With HSE06 hybrid DFT, we obtain for alpha-BaZrP2O8 in C2/m a mean Zr-site bond distance (CN = 6) of 2.071 Å.
Calculations on CaO₉Sr₂Zr₃ in Pm, #6 with r2SCAN meta-GGA yield a mean Zr-site bond distance (CN = 6) of 2.102 Å.